Calculated properties

| compound | space group | case | theory | remark | result |
|---|---|---|---|---|---|
| tetragonal ZnCuSc2 | P4/mmm, no. 123 | - | r²SCAN | - | formation energy -0.33 eV per atom |
| Fm-3m Co2MnGe(111) on P63/mmc Sc2O2S(0001) | - | - | r2SCAN+rVV10 | - | shortest distance across 1.91 Å; interface dipole 0.471 eV |
| trigonal AlGa3TeSe3 | P3m1, no. 156 | - | PET-OMAD-S+D3(BJ) (machine-learned potential) | - | bulk modulus 37 GPa |
| monoclinic AlGa2AsSe3 | Cm, no. 8 | - | r2SCAN and r2SCAN+rVV10 | signs depend on the cell's orientation | ions' part of the Pockels coefficient (r42) 0.07 pm/V; ions' part of the Pockels coefficient (r23) -0.05 pm/V; ions' part of the Pockels coefficient (r31) 0.19 pm/V; ions' part of the Pockels coefficient (r53) -0.02 pm/V; ions' part of the Pockels coefficient (r11) 0.90 pm/V; ions' part of the Pockels coefficient (r33) 0.09 pm/V |
| monoclinic ZnMg2S3 | Cc, no. 9 | Al on the Zn site | HSE | further charges may be stable | transition level above valence band (+1/-1) 3.97 eV; transition level below conduction band (+1/-1) 0.13 eV |
| hexagonal plutonium trifluoride (PuF3) | P6_3/mmc, no. 194 | - | r2SCAN+U | - | volume 13.1 Å³ per atom |
| CaGeSeO6 | P312 | - | rVV10 | doubtful | hole mass (harmonic mean over directions) 4.202 m_e |
| YAlF6 | Fm-3m | O on F's site, in the growth that favours it most | r2SCAN with HSE06 band edges | - | formation energy with Fermi level at valence band top (charge 0) 2.00 eV; formation energy with Fermi level at valence band top (charge -1) 6.76 eV |